Computed values

Task: estimate the PET-OMat-S (machine-learned potential) result for Bi₅Se₈ (F4̄3m, #216).
Answer: bulk elastic modulus 26 GPa

Task: estimate the r2SCAN result for W₂Co₃Al (Cmmm, #65) (biaxial ε∥ = -2.4%, (001) plane).
Answer: density of electronic states g(E) within roughly 0.2 eV on either side of the Fermi level 0.775 states/eV per atom, strain energy per atom 22.04 meV per atom and avg. in-plane stress (+ = tension) -11.52 GPa

Task: estimate the HSE06 result for Nb₄W₅ (P3̄m1, #164).
Answer: mean atomic volume 16.6 Å³ per atom

Task: estimate the r2SCAN result for BaBiSbO6 (P-31c) (at 600 K).
Answer: frequency at which the normalised accumulated lattice thermal conductivity for 100 nm crystallites reaches 50% 57 cm^-1 and frequency at which the normalised accumulated lattice thermal conductivity for 100 nm crystallites reaches 90% 232 cm^-1

Q: What does r2SCAN give for SrRu₂Ga₂B (P4/mmm, #123)?
A: The avg. Bader vol. (Sr) is 17.8 Å³, the avg. Bader vol. (Ru) is 18.4 Å³, the avg. Bader vol. (Ga) is 18.1 Å³ and the avg. Bader vol. (B) is 9.5 Å³.

Q: What does r2SCAN give for RbRhF₄ (I4/mcm, #140)?
A: The Vzz at the Rb nucleus is 1.22 ×10²¹ V/m², the asymmetry parameter of the electric field gradient at Rb is 0.00, the Rb quadrupolar coupling constant CQ (absolute value) is 3.95 MHz, the highest Rb NQR frequency is 1.97 MHz, the Vzz at the Rh nucleus is -12.1 ×10²¹ V/m² and the asymmetry parameter of the electric field gradient at Rh is 0.00.

Q: What does r2SCAN give for Na₂Be₂Si₃O₉ (Pnma, #62)?
A: The stiffness matrix element C11 is 149 GPa, the stiffness matrix element C12 is 39.2 GPa, the stiffness matrix element C13 is 25.2 GPa, the stiffness matrix element C22 is 183 GPa, the stiffness matrix element C23 is 51.3 GPa and the stiffness matrix element C33 is 120 GPa.

Task: estimate the r2SCAN result for the (010) surface of Ca2Bi2O5 (P-1) (ending in CaBi over BiO, from the bulk band edges).
Answer: E_vac − E_CBM 1.86 eV

Task: estimate the r2SCAN result for BaMg2Sb2 (P-3m1).
Answer: magnetic moment per atom 0.00 μ_B/atom

Q: What does HSE06 give for C₆H₁₀CoN₂O₈ (C2/c, #15)?
A: The theoretical smallest direct gap is 3.65 eV.

Q: What does r2SCAN+rVV10 shifted to the HSE06 gap give for GdScH₂Br₄ (P6̄m2, #187)?
A: The direct absorption edge (α = 1 μm⁻¹) is 3.72 eV, the theoretical absorption onset relative to the band gap is 0.00 eV, the direct absorption edge (α = 10 μm⁻¹) is 3.73 eV, the optical absorption coefficient for vertical transitions at a wavelength of 589 nm is 0.00 per μm and the ideal PCE at 0.5 μm absorber thickness (direct transitions only) is 0.5 %.

Task: estimate the the study of adsorption in HSE06+D4 (starting from r2SCAN+rVV10's structures) result for a (112) slab of Cd₂TeSe (P4̄m2, #115).
Answer: adsorption energy ΔE_O calculated with HSE06+D4 2.32 eV, adsorption energy ΔE_S calculated with HSE06+D4 0.65 eV and oxygen adsorption energy minus sulfur adsorption energy using HSE06 with the D4 dispersion correction 1.674 eV

Q: What does r2SCAN give for HoNiGa₄ (Cmcm, #63)?
A: The product of resistivity and electron mean free path along the least favourable axis is 25.5 ×10⁻¹⁶ Ω m².

Q: What does TPSS give for Pt₄CuAuIn₂ (P4/mmm, #123) (superlattice with a 1 + 1 repeat)?
A: The density of electronic states g(E) within roughly 0.4 eV on either side of the Fermi level is 0.276 states/eV per atom.

Q: What does r2SCAN give for Y₃AgGeS₇ (P6₃, #173) (at a temperature of 600 K)?
A: The κph ∥ a is 0.70 W m-1 K-1, the b-direction phonon thermal conductivity kph is 0.70 W m-1 K-1 and the κ_lat (c axis) is 1.0 W m-1 K-1.

Q: What does HSE06 give for KTcCl₃ (C2/c, #15)?
A: The ion-clamped dielectric constant is 3.33, the n is 1.83, the birefringence Δn is 0.104, the below-bandgap Fresnel reflectance is 0.085 and the high-frequency polarizability α∞ is 12.8 Å³ per formula unit.